At the r²SCAN level, Pb5Ta3O12F [No. 176] shows a cell volume V (Z = 2) of 730.0 Å³ and a volume per atom of 17.38 Å³.